Calculated properties

Compound & Symmetry & Case & Method & Result \\
\hline
W$_{2}$Si & I4/mcm & spin-orbit: if heavy & Eliashberg theory (on r2SCAN's linear response, with PBEsol's spin-orbit correction) & r2SCAN superconducting coherence length in the clean limit, including any spin-orbit correction 172 nm; relative spread of the superconducting gap over the Fermi surface (r2SCAN, with any SOC correction) 41 %; electron–phonon coupling constant times mean square phonon energy (r2SCAN, including any spin–orbit correction) 270 meV² \\
Hf$_{4}$NbC$_{4}$ & I4/m & - & Eliashberg theory (on r2SCAN's linear response, with PBEsol's spin-orbit correction) & r2SCAN superconducting coherence length in the clean limit, including any spin-orbit correction 107 nm; logarithmic average phonon frequency ω$_{log}$ in r2SCAN, including any spin-orbit correction 27.3 meV \\
kotulskite (PdTe) & P63/mmc & - & Eliashberg theory (on r2SCAN's linear response, with PBEsol's spin-orbit correction) & r2SCAN superconducting coherence length in the clean limit, including any spin-orbit correction 102 nm; electron–phonon coupling constant times mean square phonon energy (r2SCAN, including any spin–orbit correction) 96 meV²; Allen–Dynes logarithmic average frequency 9.3 meV \\